r2SCAN predicts that hexagonal Hf$_{2}$CrB$_{6}$ [P6/mmm, no. 191] has a mean interband ε2 from 800 to 2500 nm of 36.
r2SCAN predicts that YZr2NiCu2Al3 [Amm2] has a mean interband ε2 from 800 to 2500 nm of 35.
r2SCAN gives tetragonal Sr$_{2}$Pt$_{4}$AgZn$_{3}$ [P$\bar{4}$m2, no. 115] a mean interband ε2 from 800 to 2500 nm of 37.
r²SCAN+rVV10 predicts that Ba2SrAlO [P4/mmm] has a mean interband ε2 from 800 to 2500 nm of 16.
r2SCAN gives tetragonal V$_{5}$Cr$_{4}$Rh [P4/mmm, no. 123] a mean interband ε2 from 800 to 2500 nm of 38.
r2SCAN gives hexagonal CaZn$_{2}$Ga$_{3}$ [P6/mmm, no. 191] a mean interband ε2 from 800 to 2500 nm of 40.
r2SCAN predicts that tetragonal ScZr$_{2}$Pd$_{9}$ [P4/mmm, no. 123] has a mean interband ε2 from 800 to 2500 nm of 4.8.
r2SCAN gives V2CuAl [P21/m] a mean interband ε2 from 800 to 2500 nm of 40.
r2SCAN predicts that monoclinic HfIr [P2$_{1}$/m, no. 11] has a mean interband ε2 from 800 to 2500 nm of 30.
r2SCAN gives tetragonal Ba$_{2}$Mg$_{3}$ZnSn$_{4}$ [P$\bar{4}$m2, no. 115] a mean interband ε2 from 800 to 2500 nm of 11.
r2SCAN predicts that tetragonal Ca$_{2}$Rh$_{5}$GaSi$_{2}$ [P4/mbm, no. 127] has a mean interband ε2 from 800 to 2500 nm of 30.
r2SCAN predicts that tetragonal Ti$_{2}$Ni$_{2}$Sn [P4/mbm, no. 127] has a mean interband ε2 from 800 to 2500 nm of 37.
r2SCAN predicts that tetragonal TaVFe$_{2}$ [P4/mmm, no. 123] has a mean interband ε2 from 800 to 2500 nm of 47.
r2SCAN gives tetragonal SrCu$_{2}$P$_{4}$ [I4/mmm, no. 139] a mean interband ε2 from 800 to 2500 nm of 15.
r2SCAN predicts that tetragonal Pd$_{2}$PtAl [I4/mcm, no. 140] has a mean interband ε2 from 800 to 2500 nm of 33.
r2SCAN gives tetragonal RuAgP [P4/nmm, no. 129] a mean interband ε2 from 800 to 2500 nm of 6.5.
r2SCAN predicts that YRu6As4 [P-6m2] has a mean interband ε2 from 800 to 2500 nm of 35.
r2SCAN predicts that rhombohedral CaRh$_{6}$Se$_{8}$ [R$\bar{3}$, no. 148] has a mean interband ε2 from 800 to 2500 nm of 23.
r2SCAN gives La2Ru2Ga3 [P-1] a mean interband ε2 from 800 to 2500 nm of 38.
r2SCAN predicts that monoclinic Rh$_{2}$Ir$_{3}$Cu [C2/c, no. 15] has a mean interband ε2 from 800 to 2500 nm of 117.
r2SCAN gives orthorhombic UNiRuPt [Pmmm, no. 47] a mean interband ε2 from 800 to 2500 nm of 36.
r2SCAN predicts that rhombohedral Sc$_{4}$Pd$_{2}$Cu [R$\bar{3}$m, no. 166] has a mean interband ε2 from 800 to 2500 nm of 39.
r2SCAN gives rhombohedral Zr$_{3}$Ag$_{2}$Al$_{7}$ [R$\bar{3}$m, no. 166] a mean interband ε2 from 800 to 2500 nm of 36.
r2SCAN predicts that NbB [Pnma] has a mean interband ε2 from 800 to 2500 nm of 35.